At the r²SCAN level, tetragonal Zr3P (zirconium phosphide) (P4_2/n) shows a net magnetic moment of 0.00 μB/formula unit.

At the r²SCAN level, cubic V4SnTe8 (vanadium tin telluride) (F-43m) shows a magnetic moment per formula unit of 7.76 μB.

At the HSE06+D3 level, trigonal CaCdIn(OH)S3 (P3m1) shows a total magnetic moment of 0.00 μB per formula unit.

At the r²SCAN level, hexagonal Ta-W-Os-Ir compound TaWOs3Ir3 (P6_3/mmc) shows a magnetic moment of 0.00 μB/formula unit.

According to r²SCAN, Sr2TiRuO6 (P4/mmm) (remark: other calculations of this phase find no net moment) has a total magnetic moment per formula unit of 2.03 μB.

According to r²SCAN, orthorhombic Sr-Os-Al compound SrOsAl4 (Pmma) has a total magnetization per formula unit of 0.00 Bohr magnetons.

At the r2SCAN+rVV10 level, orthorhombic CuAsTe (Pnma) shows a magnetic moment of 0.00 μB/formula unit.

At the LDA level, Mn3Pt (R-3m) (remark: another spin order may be lower) shows a total magnetization per formula unit of 1.22 Bohr magnetons.

At the r²SCAN level, orthorhombic Cr-Rh-Ir compound Cr2Rh5Ir (Amm2) shows a magnetic moment per formula unit of 0.00 μB.

According to r2SCAN+rVV10, TlPb7Cl15 (R3m) has a magnetic moment of 0.00 μB per formula unit.

At the r²SCAN level, rhombohedral Cd-Bi compound CdBi (R-3m) shows a magnetic moment of 0.00 μB per formula unit.

According to SCAN, hexagonal Ti3Co3Si2Ge (P-6) (remark: another spin order may be lower) has a total spin moment of 1.44 μB per formula unit.

According to r2SCAN-L, cubic Ni-V-Ga compound Ni2VGa (Fm-3m) has a total magnetization per formula unit of 0.00 Bohr magnetons.

According to vdW-DF, rhombohedral PbReF6 (lead rhenium fluoride) (R-3) (remark: another spin order may be lower) has a total magnetization per formula unit of 3.00 Bohr magnetons.

At the r²SCAN level, MgTi2In3 (P4/mmm) shows a magnetic moment of 0.00 μB/formula unit.

According to r²SCAN, orthorhombic Ba2BiVO6 (barium bismuth vanadium oxide) (Cmc2_1) has a magnetic moment of 0.00 μB/formula unit.